Computed values

- MgCdZn<sub>4</sub>Se<sub>2</sub>Te<sub>4</sub> in C222: HSE06 mean distance from Mg to its 4 nearest neighbours 2.760 Å